KNa2ZrF8 (P2/m); r²SCAN; ΔEf: -3.21 eV atom⁻¹
β-Ta2N (10-10)/tetragonal dihafnium silicide (101); r2SCAN+rVV10; interfacial work of separation: 4.08 J m-2; minimum distance across the interface d_min: 2.20 angstrom; junction contact potential: 0.73 eV